{"compound": "Y3Pd2Ag", "space_group": "P4/mmm", "method": "r2SCAN meta-GGA", "energy above the ground-state hull [meV per atom]": 24, "cohesive energy [eV atom⁻¹]": 4.60, "N(E_F) [per eV per atom]": 0.62, "unenhanced Sommerfeld coefficient γ [mJ/(mol K²)]": 8.76, "density ρ [g cm⁻³]": 7.32}
{"compound": "Sr2IrIn6", "space_group": "P-3m1", "method": "r2SCAN meta-GGA", "energy above the ground-state hull [meV per atom]": 98, "cohesive energy [eV atom⁻¹]": 3.22, "N(E_F) [per eV per atom]": 0.43, "unenhanced Sommerfeld coefficient γ [mJ/(mol K²)]": 9.09, "density ρ [g cm⁻³]": 7.54, "formation enthalpy with spin-orbit coupling [eV atom⁻¹]": -0.432}
{"compound": "GdRu2SiP", "space_group": "I4mm", "method": "r2SCAN meta-GGA", "energy above the ground-state hull [meV per atom]": 0.0, "cohesive energy [eV atom⁻¹]": 6.02, "N(E_F) [per eV per atom]": 0.32, "unenhanced Sommerfeld coefficient γ [mJ/(mol K²)]": 3.80, "density ρ [g cm⁻³]": 8.58}
{"compound": "MnInZrS3", "space_group": "Cmcm", "method": "r2SCAN meta-GGA", "energy above the ground-state hull [meV per atom]": 88, "cohesive energy [eV atom⁻¹]": 4.55, "N(E_F) [per eV per atom]": 0.27, "unenhanced Sommerfeld coefficient γ [mJ/(mol K²)]": 3.78, "density ρ [g cm⁻³]": 4.58}
{"compound": "Ti4Ru5Ge", "space_group": "P4/mmm", "method": "r2SCAN meta-GGA", "energy above the ground-state hull [meV per atom]": 67, "cohesive energy [eV atom⁻¹]": 6.15, "N(E_F) [per eV per atom]": 0.16, "unenhanced Sommerfeld coefficient γ [mJ/(mol K²)]": 3.8, "density ρ [g cm⁻³]": 8.99}
{"compound": "Cu4Zn3", "space_group": "I4/mmm", "method": "r2SCAN meta-GGA", "energy above the ground-state hull [meV per atom]": 38, "cohesive energy [eV atom⁻¹]": 2.92, "N(E_F) [per eV per atom]": 0.25, "unenhanced Sommerfeld coefficient γ [mJ/(mol K²)]": 4.20, "density ρ [g cm⁻³]": 8.63}
{"compound": "ZrPdIn2", "space_group": "Cmcm", "method": "r2SCAN meta-GGA", "energy above the ground-state hull [meV per atom]": 81, "cohesive energy [eV atom⁻¹]": 4.13, "N(E_F) [per eV per atom]": 0.61, "unenhanced Sommerfeld coefficient γ [mJ/(mol K²)]": 5.72, "density ρ [g cm⁻³]": 8.74}
{"compound": "Y2PtAu3", "space_group": "Pmm2", "method": "r2SCAN meta-GGA", "energy above the ground-state hull [meV per atom]": 120, "cohesive energy [eV atom⁻¹]": 4.90, "N(E_F) [per eV per atom]": 0.62, "unenhanced Sommerfeld coefficient γ [mJ/(mol K²)]": 8.70, "density ρ [g cm⁻³]": 12.44, "formation enthalpy with spin-orbit coupling [eV atom⁻¹]": -0.878}
{"compound": "RuZn2Ga", "space_group": "P21/m", "method": "r2SCAN meta-GGA", "energy above the ground-state hull [meV per atom]": 48, "cohesive energy [eV atom⁻¹]": 3.24, "N(E_F) [per eV per atom]": 0.26, "unenhanced Sommerfeld coefficient γ [mJ/(mol K²)]": 2.40, "density ρ [g cm⁻³]": 9.06}
{"compound": "YPt6Cu", "space_group": "P4/mmm", "method": "r2SCAN meta-GGA", "energy above the ground-state hull [meV per atom]": 35, "cohesive energy [eV atom⁻¹]": 5.83, "N(E_F) [per eV per atom]": 0.97, "unenhanced Sommerfeld coefficient γ [mJ/(mol K²)]": 18.32, "density ρ [g cm⁻³]": 17.32, "formation enthalpy with spin-orbit coupling [eV atom⁻¹]": -0.534}
{"compound": "Ag3In2SbSe6", "space_group": "P-3m1", "method": "r2SCAN meta-GGA", "energy above the ground-state hull [meV per atom]": 49, "cohesive energy [eV atom⁻¹]": 2.98, "N(E_F) [per eV per atom]": 0.14, "unenhanced Sommerfeld coefficient γ [mJ/(mol K²)]": 3.8, "density ρ [g cm⁻³]": 6.94, "formation enthalpy with spin-orbit coupling [eV atom⁻¹]": -0.385}
{"compound": "LaCuGa2Al", "space_group": "I-4m2", "method": "r2SCAN meta-GGA", "energy above the ground-state hull [meV per atom]": 20, "cohesive energy [eV atom⁻¹]": 4.00, "N(E_F) [per eV per atom]": 0.27, "unenhanced Sommerfeld coefficient γ [mJ/(mol K²)]": 3.20, "density ρ [g cm⁻³]": 6.40}